Computed values

When ErCsO2 (R-3m, #166) is calculated with PBEsol+SOC, the total magnetic moment per atom is 0.72 μB/atom. We ran r²SCAN+rVV10 on Mn3RuGaSb5 (Cmmm) and found that its total magnetic moment per atom is 0.98 μB/atom. When NpPdCsSe3 (Cmcm, #63) is calculated with r²SCAN+rVV10, the total magnetic moment per atom is 0.40 μB/atom. When IrCuRbBr6 (C2, #5) is calculated with r²SCAN+rVV10, the total magnetic moment per atom is 0.11 μB/atom. When CrBF5 (C2/c, #15) is calculated with r²SCAN+U (remark: the magnetic order is undecided), the total magnetic moment per atom is 0.57 μB/atom. When AgTiHf (P4/nmm, #129) is calculated with r2SCAN, the total magnetic moment per atom is 0.00 μB/atom. When CrNbB4 (Immm, #71) is calculated with r2SCAN, the total magnetic moment per atom is 0.00 μB/atom. When Mg3SeS2 (P-3m1, #164) is calculated with PBE0, the total magnetic moment per atom is 0.00 μB/atom. We ran r²SCAN+rVV10 on PuTl2TeSe4 (P2/m, #10) and found that its total magnetic moment per atom is 0.53 μB/atom. We ran LC-ωPBE on C14H12CoN2O10 (P-1, #2) (at p = 2 GPa) and found that its total magnetic moment per atom is 0.08 μB/atom. We ran MS-PBEl on Pd4Ni3Ga (I4/mmm) and found that its total magnetic moment per atom is 0.39 μB/atom. When pyrite-type NiSe2 is calculated with r2SCAN, the total magnetic moment per atom is 0.00 μB/atom. We ran HSE06 on GaBeSiN3 (Cc, #9) and found that its total magnetic moment per atom is 0.00 μB/atom. When NiPtFe (Amm2, #38) is calculated with AM05, the total magnetic moment per atom is 1.28 μB/atom. When Al4NiSc2Ge2 (I4/mmm, #139) is calculated with r²SCAN+rVV10, the total magnetic moment per atom is 0.00 μB/atom. When Mn3Si2 (R-3m, #166) is calculated with SCAN+rVV10, the total magnetic moment per atom is 1.52 μB/atom. We ran r²SCAN+rVV10 on InCdAsS (R3m, #160) and found that its total magnetic moment per atom is 0.00 μB/atom. When PdScAlTe5 (P2/m) is calculated with r²SCAN+rVV10, the total magnetic moment per atom is 0.00 μB/atom. We ran r2SCAN on Al2HgBa3O5Te (P213, #198) and found that its total magnetic moment per atom is 0.00 μB/atom. When V2MgO4 (I41/a, #88) is calculated with r²SCAN+U, the total magnetic moment per atom is 0.00 μB/atom. We ran r2SCAN on Zr8FeCoZn2 (I4/mmm) and found that its total magnetic moment per atom is 0.15 μB/atom. We ran HSE06+D3 on Si6Sb3As (Pm) and found that its total magnetic moment per atom is 0.00 μB/atom. We ran r2SCAN on CrLiTe2 (P-3m1, #164) (up-up-down magnetic order) and found that its total magnetic moment per atom is 0.25 μB/atom. We ran r²SCAN+rVV10 on CoNaAs (P4/nmm, #129) (remark: the magnetic order is undecided) and found that its total magnetic moment per atom is 0.00 μB/atom.